{"compound": "MoSe2", "space_group": "P-6m2", "system": "at 2 GPa", "method": "AK13", "onset of the high-absorption region (α ≥ 10/μm) [eV]": 1.639, "589 nm reflectivity [%]": 43.36, "refractive index n (λ = 589 nm)": 4.722, "extinction coefficient k at 589 nm": 0.781, "refractive index n (λ = 193 nm)": 1.109, "extinction coefficient k at 193 nm": 1.974, "lab value": "MoSe2 (2H, P63/mmc) at ambient pressure: refractive index 4.93 (at 590 nm, Kramers-Kronig reflectivity)"}
{"compound": "monoclinic Ca2CuRuO6", "space_group": "No. 14", "method": "r²SCAN+U", "3d orbital population per Cu atom (occupied states)": 9.0, "mean energy of the filled copper 3d states measured from the valence band edge [eV]": -4.79, "4d orbital population per Ru atom (occupied states)": 5.5, "mean energy of the filled ruthenium 4d states measured from the valence band edge [eV]": -4.68, "2p orbital population per O atom (occupied states)": 5.0, "mean energy of the filled oxygen 2p states measured from the valence band edge [eV]": -3.02}
{"compound": "tetragonal MnIrPtAl", "space_group": "No. 119", "method": "r2SCAN", "shear elastic modulus [GPa]": 95.2, "tensile modulus [GPa]": 249, "Poisson's ratio": 0.31, "volumetric mass density [g/cm³]": 13.8, "modulus of hydrostatic compression [GPa]": 216, "universal anisotropic index": 0.70}
{"compound": "hexagonal Mo2ZnC", "space_group": "No. 187", "method": "HSE06", "softest optical mode frequency at q = 0 (negative if unstable) [cm-1]": 108.2}
{"compound": "a-Ga0.7Si0.3O1.65 gate dielectric on InGaAs2", "method": "dielectric-dependent PBE0", "remark": "a learned potential made the glass; this method failed its lab check", "theoretical band gap of the dielectric [eV]": 6.032}
{"compound": "Sc2N", "space_group": "P63mc", "method": "r2SCAN", "electric field gradient (EFG) Vzz at nitrogen nuclei [×10²¹ V/m²]": 0.48, "ηQ(N)": 0.00, "magnitude of CQ(N) [MHz]": 0.238, "highest ν_NQR(N) [MHz]": 0.178}
{"compound": "3R-Pr5Ni19", "method": "r2SCAN", "heat of formation [eV/atom]": -0.23}
{"compound": "orthorhombic Pb3TeO4I2", "space_group": "No. 38", "method": "r²SCAN+rVV10", "heat of formation [eV/atom]": -1.27}
{"compound": "monoclinic Cs2SrPuO4", "space_group": "No. 10", "method": "r²SCAN+U", "average Bader volume of Cs [Å3]": 30.6, "average Bader volume of Sr [Å3]": 17.3, "average Bader volume of Pu [Å3]": 17.1, "average Bader volume of O [Å3]": 16.2}
{"compound": "tetragonal Ta2NbMo", "space_group": "No. 123", "method": "r2SCAN", "unscreened Drude plasma energy [eV]": 7.91, "minimum unscreened plasma energy over polarizations [eV]": 7.65, "energy of the lowest plasmon mode [eV]": 11.41, "localised surface plasmon Q factor (−ε1/ε2) for 633 nm light": 0.16, "solar absorptance of an opaque sample [%]": 34, "daylight transmittance of a 10 nm film [%]": 25}
{"compound": "(101) D022 TiAl3 surface", "system": "half a layer of Al termination above Al and Ti", "method": "r2SCAN", "Δz of surface Al (positive away from the slab center) [Å]": -0.13}
{"compound": "Cu2ZrTe3", "space_group": "C2/m", "system": "electrons", "method": "r²SCAN + spin-orbit coupling", "remark": "The undoped crystal's own electrons and holes change the coefficient by 10 μV/K or more up to 10²⁰ per cm³ at 300 K, up to 10²⁰ at 600 K and up to 10²⁰ at 900 K, and the second set's often at heavier doping and lower temperature too. Those values hang on the overlap, and on giving electrons and holes the same relaxation time. r2SCAN can close a real gap. HSE06 gives these bands a gap of 0.19 eV", "Seebeck coefficient at 900 K and a carrier concentration of 1e+18 cm⁻³ [μV/K]": -11, "Seebeck coefficient at 900 K and a carrier concentration of 1e+19 cm⁻³ [μV/K]": -16, "Seebeck coefficient at 900 K and a carrier concentration of 1e+20 cm⁻³ [μV/K]": -58, "Seebeck coefficient at 900 K and a carrier concentration of 1e+21 cm⁻³ [μV/K]": -65}